Crystal	Space group	System	Functional	Remark	Result
SrDyIO6	P-31c	-	r²SCAN	-	formation energy per atom -2.1 eV/atom
Ru3Ir on amorphous HfO2	-	-	r²SCAN	a learned potential made the glass	work function of the separated electrode 4.547 eV; rigid work of separation 2.120 J m-2
intermetallic SrAu3 (11-20) surface	R-3m	11.7 Å film	BLYP	-	density of states within about 0.2 eV of the Fermi energy 0.330 states/eV per atom
intermetallic BaAu	Pnma	-	r²SCAN	-	superconducting transition temperature for μ* = 0.10 0.14 K; superconducting transition temperature for μ* = 0.16 0.00 K
intermetallic LiAl3	P63/mmc	-	r²SCAN	-	ρ 2.28 g/cc; decomposition energy ΔEd (compound minus competing phases) 39 meV atom⁻¹; cohesion energy 3.15 eV/atom; Fermi-level density of states 0.32 per eV per atom
Ba5SrS6 (barium strontium sulfide)	C2/m	-	r2SCAN+rVV10	-	Ba-projected mean phonon frequency 91 cm⁻¹; Sr-projected mean phonon frequency 109 cm⁻¹; S-projected mean phonon frequency 181 cm⁻¹
LaCuTe2 (lanthanum copper telluride)	Pnma	-	r2SCAN+rVV10	-	formation energy per atom -1.1 eV/atom
Ba4Se3S	R-3m	hole transport	r2SCAN + spin-orbit coupling	-	thermopower at 600 K for a doping level of 1e+18 cm⁻³ 665 μV K⁻¹; thermopower at 600 K for a doping level of 1e+19 cm⁻³ 468 μV K⁻¹; thermopower at 600 K for a doping level of 1e+20 cm⁻³ 278 μV K⁻¹; thermopower at 600 K for a doping level of 1e+21 cm⁻³ 126 μV K⁻¹
CaIn2As2 (calcium indium arsenide)	P63/mmc	-	r2SCAN+rVV10	-	magnitude of the In quadrupole coupling constant 193 MHz; highest nuclear quadrupole resonance frequency of indium 32.2 MHz; electric field gradient (EFG) Vzz at arsenic nuclei -4.99 ×10²¹ V/m²; (Vxx − Vyy)/Vzz at the As site 0.00; magnitude of the As quadrupole coupling constant 37.5 MHz; highest nuclear quadrupole resonance frequency of arsenic 18.8 MHz
Ca2PdZnP2 (calcium palladium zinc phosphide)	P-6m2	-	r²SCAN	-	mean atomic volume 20 Å3/atom
LaNiO2 (lanthanum nickel oxide)	P4/mmm	-	r²SCAN	-	mean atomic volume 13 Å3/atom
Ge2As2Te5	P-3m1	-	r2SCAN+rVV10	-	bulk modulus K 40 GPa
La2Ag3Zn4In	P-4m2	-	r²SCAN	-	shear modulus G 14.2 GPa; Young's modulus E 40.1 GPa; ν 0.41; ρ 7.58 g/cc; incompressibility K 74.4 GPa; elastic anisotropy (universal index) 1.5
intermetallic NbPd4Pt4	I4/mmm	-	r²SCAN	-	ρ × λ (worst axis) 10.4 ×10⁻¹⁶ Ω m²
intermetallic TiNbSn	Cmcm	-	r²SCAN	-	3d orbital population per Ti atom (occupied states) 2.9; mean energy of the filled titanium 3d states measured from the Fermi level -1.54 eV; 4d orbital population per Nb atom (occupied states) 4.4; mean energy of the filled niobium 4d states measured from the Fermi level -1.89 eV; 5s orbital population per Sn atom (occupied states) 1.3; mean energy of the filled tin 5s states measured from the Fermi level -8.25 eV
intermetallic FePd8Au2	C2/m	-	r²SCAN	-	density of states at the Fermi energy 0.72 per eV per atom
cuprite cuprous oxide	-	complex formed by sodium incorporated on the copper sublattice and a copper vacancy	HSE	-	binding energy of the complex for (Na_{Cu}–V_{Cu})[−1] from Na_{Cu}[0] + V_{Cu}[−1] (positive = bound) 0.89 eV
TiN(001)–orthorhombic perovskite-structured CaTiO3(100) interface	-	-	r2SCAN+rVV10 with HSE06 band edges	-	electron injection barrier 0.15 eV
Sc2TeS2	Fddd	-	r²SCAN	-	formation energy per atom -1.9 eV/atom
In4Se3S	Imm2	antimony incorporated on the selenium sublattice (site 1 of 3), 1 in 12	MACE-MPA-0+D3(BJ) (machine-learned potential)	-	ΔE_sub 1.5 eV
ScSe2S	Cmcm	-	r2SCAN+D4	-	sliding energy barrier 2.67 meV Å⁻²; sliding energy barrier (higher value if there are two interlayer gaps) 2.67 meV Å⁻²
intermetallic Co5Ir	C2/m	-	r²SCAN	-	dNN(Co–Co) 2.38 Å; NN Co–Ir separation 2.53 Å
P42/mnm ZnF2(100) on F-43m BP(110)	-	-	r2SCAN+rVV10 with HSE06 band edges	-	valence band offset (ZnF2 relative to BP) -4.47 eV; conduction band offset (ZnF2 relative to BP) -0.27 eV
Ba2LaNbO6	Pn-3	-	r²SCAN	-	ΔE_hull 12 meV atom⁻¹; cohesion energy 6.43 eV/atom; ρ 6.14 g/cc